compound & symmetry & system & method & result \\
\hline
C41H35FeNP2 & No. 1 & 57Fe Mössbauer effect & r²SCAN+rVV10 & isomer shift against α-iron (Fe) 0.08 mm/s; quadrupole splitting (Fe) 1.29 mm/s; field gradient Vzz (Fe) 7.43 ×10²¹ V/m²; field gradient's asymmetry (Fe) 0.53 \\
FeNb2PdSn2 & No. 122 & 57Fe Mössbauer effect & r2SCAN meta-GGA & isomer shift against α-iron (Fe) -0.09 mm/s; quadrupole splitting (Fe) 0.14 mm/s; field gradient Vzz (Fe) 0.85 ×10²¹ V/m²; field gradient's asymmetry (Fe) 0.00 \\
AsFeU & No. 12 & 57Fe Mössbauer effect & r2SCAN meta-GGA & isomer shift against α-iron (Fe) 0.26 mm/s; quadrupole splitting (Fe) 1.83 mm/s; field gradient Vzz (Fe) 11.0 ×10²¹ V/m²; field gradient's asymmetry (Fe) 0.12; spin moment in atomic sphere (Fe) 0.36 μB \\